{"formula": "YCuIn", "sg": "#189", "xc": "LDA", "unit cell volume [Å³]": 175.8, "number of atoms in the cell": 9, "volume per atom [Å³]": 19.53}